non-crystalline arsenic-antimony-tellurium (7 at.% As, 39 at.% Sb and 54 at.% Te) by r2SCAN with HSE06's shift (remark: a learned potential made the glass) -> real part of the refractive index at 1550 nm 5.238
PoSe2 in C2/m, monoclinic by rVV10 (remark: doubtful: it relaxed to a cell whose proportions differ from the given one's by over 8%) -> V/N 29.8 Å³/atom
Pt4IrMg5 in P4/mmm, tetragonal by r2SCAN -> bandgap calculated with spin–orbit coupling (SOC) 0.00 eV
Pt2Ir2La5 in Cmce, orthorhombic by r2SCAN -> density of states at the Fermi level with spin-orbit coupling 0.50 per eV per atom, binding energy per atom relative to free atoms (SOC included) 5.63 eV/atom